{"compound": "rhombohedral Ba7Ti2Ta4O21", "space_group": "R-3m, no. 166", "method": "DFT-r2SCAN", "mean on site force constant (Ba) [N/m]": 118, "mean on site force constant (Ti) [N/m]": 365, "mean on site force constant (Ta) [N/m]": 549, "mean on site force constant (O) [N/m]": 191}
{"compound": "trigonal CaTiTeO6", "space_group": "P312, no. 149", "method": "DFT-r2SCAN", "mean on site force constant (Ca) [N/m]": 101, "mean on site force constant (Ti) [N/m]": 356, "mean on site force constant (Te) [N/m]": 750, "mean on site force constant (O) [N/m]": 233}
{"compound": "BaSr2As4", "space_group": "Fdd2", "method": "r²SCAN+rVV10", "mean on site force constant (Ba) [N/m]": 79, "mean on site force constant (Sr) [N/m]": 66, "mean on site force constant (As) [N/m]": 94}
{"compound": "Lu2MnS4 thiospinel", "method": "DFT-r2SCAN", "mean on site force constant (Lu) [N/m]": 147, "mean on site force constant (Mn) [N/m]": 91, "mean on site force constant (S) [N/m]": 117}
{"compound": "rhombohedral Li(O2)4", "space_group": "R-3m, no. 166", "method": "r²SCAN+rVV10", "mean on site force constant (Li) [N/m]": 42, "mean on site force constant (O) [N/m]": 341}
{"compound": "cubic Fe2In2O7", "space_group": "Fd-3m, no. 227", "method": "r²SCAN+U", "mean on site force constant (Fe) [N/m]": 308, "mean on site force constant (In) [N/m]": 175, "mean on site force constant (O) [N/m]": 154}
{"compound": "orthorhombic AgGaO2", "space_group": "Pna2_1, no. 33", "method": "DFT-r2SCAN", "mean on site force constant (Ag) [N/m]": 51, "mean on site force constant (Ga) [N/m]": 358, "mean on site force constant (O) [N/m]": 226}
{"compound": "SrTcO3", "space_group": "Pnma", "method": "DFT-r2SCAN", "mean on site force constant (Sr) [N/m]": 100, "mean on site force constant (Tc) [N/m]": 453, "mean on site force constant (O) [N/m]": 194}
{"compound": "cubic ordered In0.125Ga0.875As", "space_group": "F-43m, no. 216", "method": "DFT-r2SCAN", "mean on site force constant (In) [N/m]": 164, "mean on site force constant (Ga) [N/m]": 145, "mean on site force constant (As) [N/m]": 175}
{"compound": "CsYZnSe3", "space_group": "Cmcm", "method": "r²SCAN+rVV10", "mean on site force constant (Cs) [N/m]": 29, "mean on site force constant (Y) [N/m]": 121, "mean on site force constant (Zn) [N/m]": 94, "mean on site force constant (Se) [N/m]": 100}
{"compound": "cubic MnCoRhGe", "space_group": "F-43m, no. 216", "method": "DFT-r2SCAN", "mean on site force constant (Mn) [N/m]": 184, "mean on site force constant (Co) [N/m]": 132, "mean on site force constant (Rh) [N/m]": 188, "mean on site force constant (Ge) [N/m]": 146}
{"compound": "monoclinic Sr3UO6", "space_group": "P2_1/c, no. 14", "method": "DFT-r2SCAN", "mean on site force constant (Sr) [N/m]": 118, "mean on site force constant (U) [N/m]": 666, "mean on site force constant (O) [N/m]": 141}
{"compound": "orthorhombic CaMgSn", "space_group": "Pnma, no. 62", "method": "DFT-r2SCAN", "mean on site force constant (Ca) [N/m]": 53, "mean on site force constant (Mg) [N/m]": 63, "mean on site force constant (Sn) [N/m]": 84}
{"compound": "cubic Ca6InO8", "space_group": "Fm-3m, no. 225", "method": "DFT-r2SCAN", "mean on site force constant (Ca) [N/m]": 128, "mean on site force constant (In) [N/m]": 237, "mean on site force constant (O) [N/m]": 121}
{"compound": "TlCuHfSe3", "space_group": "Cmcm", "method": "DFT-r2SCAN", "mean on site force constant (Tl) [N/m]": 20, "mean on site force constant (Cu) [N/m]": 70, "mean on site force constant (Hf) [N/m]": 121, "mean on site force constant (Se) [N/m]": 112}
{"compound": "trigonal Ba5Pt2O9", "space_group": "P321, no. 150", "method": "DFT-r2SCAN", "mean on site force constant (Ba) [N/m]": 102, "mean on site force constant (Pt) [N/m]": 617, "mean on site force constant (O) [N/m]": 151}
{"compound": "magnesite (MgCO3)", "space_group": "R-3c", "method": "DFT-r2SCAN", "mean on site force constant (Mg) [N/m]": 153, "mean on site force constant (C) [N/m]": 937, "mean on site force constant (O) [N/m]": 422}
{"compound": "Cu2ZnGeSe2S2", "space_group": "Fmm2", "method": "DFT-r2SCAN", "mean on site force constant (Cu) [N/m]": 69, "mean on site force constant (Zn) [N/m]": 92, "mean on site force constant (Ge) [N/m]": 204, "mean on site force constant (Se) [N/m]": 146, "mean on site force constant (S) [N/m]": 150}
{"compound": "Al2AsP", "space_group": "I-42d", "method": "DFT-r2SCAN", "mean on site force constant (Al) [N/m]": 170, "mean on site force constant (As) [N/m]": 183, "mean on site force constant (P) [N/m]": 193}
{"compound": "olivine-type NiPO4", "method": "r²SCAN+U", "mean on site force constant (Ni) [N/m]": 271, "mean on site force constant (P) [N/m]": 790, "mean on site force constant (O) [N/m]": 311}
{"compound": "tetragonal Cu2GaAlS4", "space_group": "I-4, no. 82", "method": "DFT-r2SCAN", "mean on site force constant (Cu) [N/m]": 64, "mean on site force constant (Ga) [N/m]": 179, "mean on site force constant (Al) [N/m]": 201, "mean on site force constant (S) [N/m]": 172}
{"compound": "wurtzite MnO", "space_group": "P63mc", "method": "r²SCAN+U", "mean on site force constant (Mn) [N/m]": 157, "mean on site force constant (O) [N/m]": 165}
{"compound": "tetragonal Zr2Ni2AlSb", "space_group": "I-42d, no. 122", "method": "DFT-r2SCAN", "mean on site force constant (Zr) [N/m]": 188, "mean on site force constant (Ni) [N/m]": 145, "mean on site force constant (Al) [N/m]": 132, "mean on site force constant (Sb) [N/m]": 184}
{"compound": "tetragonal CdZnSn2As4", "space_group": "I-4, no. 82", "method": "r²SCAN+rVV10", "mean on site force constant (Cd) [N/m]": 97, "mean on site force constant (Zn) [N/m]": 94, "mean on site force constant (Sn) [N/m]": 165, "mean on site force constant (As) [N/m]": 150}
{"compound": "orthorhombic PtSiS", "space_group": "Pca2_1, no. 29", "method": "DFT-r2SCAN", "mean on site force constant (Pt) [N/m]": 281, "mean on site force constant (Si) [N/m]": 240, "mean on site force constant (S) [N/m]": 196}
{"compound": "hexagonal Sr3FeN3", "space_group": "P6_3/m, no. 176", "method": "DFT-r2SCAN", "mean on site force constant (Sr) [N/m]": 93, "mean on site force constant (Fe) [N/m]": 479, "mean on site force constant (N) [N/m]": 164}